compound & symmetry & theory & result \\
\hline
SrIrF6 & #12 & r2SCAN & density-of-states mass of conduction electrons 9.0 mₑ; effective conduction band density of states (300 K) 6.7e+20 per cm³; energy offset of the next same-spin conduction band 2.78 eV; absolute energy difference between the majority- and minority-spin conduction band edges 2.47 eV; hole effective mass m_h* 13 mₑ; hole DOS effective mass 8.6 mₑ \\
K3SmAs2S8 & #15 & r2SCAN+rVV10 & density-of-states mass of conduction electrons 0.94 mₑ; effective conduction band density of states (300 K) 2.3e+19 per cm³; ΔE to next CB 0.35 eV; hole effective mass m_h* 1.4 mₑ; hole DOS effective mass 1.5 mₑ; effective density of states at the valence band edge at 300 K 4.7e+19 per cm³ \\
NaCeCu2Cl8 & #2 & r2SCAN+U & density-of-states mass of conduction electrons 5.7 mₑ; effective conduction band density of states (300 K) 3.4e+20 per cm³; energy offset of the next same-spin conduction band 0.15 eV; absolute energy difference between the majority- and minority-spin conduction band edges 0.29 eV; hole effective mass m_h* 9.1 mₑ; hole DOS effective mass 5.3 mₑ \\
MgTi4O8 & #1 & r2SCAN+U & density-of-states mass of conduction electrons 6.3 mₑ; effective conduction band density of states (300 K) 4e+20 per cm³; energy offset of the next same-spin conduction band 0.05 eV; absolute energy difference between the majority- and minority-spin conduction band edges 0.06 eV; hole effective mass m_h* 4.7 mₑ; hole DOS effective mass 6.1 mₑ \\